Simulation summary

According to r2SCAN, a (100) slab of A-site-ordered BaLaMn2O6 (outermost layer BaLaO2, subsurface Mn2O4 and, on the other side, outermost layer Mn2O4, subsurface BaLaO2) has an averaged surface energy E_surf of 1.40 J/m^2 and an average isotropic surface stress (positive = tensile) of 3.1 N/m.
According to r2SCAN+rVV10, a (010) slab of Bi2In5Te (Cm, #8) (outermost layer In1.5Bi1.5 (out of In2Bi2), subsurface In3Te and, on the other side, outermost layer In0.5Bi0.5 (out of In2Bi2), subsurface In3Te) has an averaged surface energy E_surf of 0.51 J/m^2 and an average isotropic surface stress (positive = tensile) of -0.1 N/m.
According to r2SCAN, a (110) slab of Pu2C3-type C3Y2 (outermost layer 2 C, subsurface C and, on the other side, outermost layer C, subsurface Y) has an averaged surface energy E_surf of 1.10 J/m^2 and an average isotropic surface stress (positive = tensile) of -0.6 N/m.
At the r2SCAN level, a (0001) slab of Ag2ScSn2Y (P3m1, #156) (outermost layer Y, subsurface Sn and, on the other side, outermost layer Ag, subsurface Sn and Sc) shows an averaged surface energy E_surf of 1.36 J/m^2 and an average isotropic surface stress (positive = tensile) of 0.4 N/m.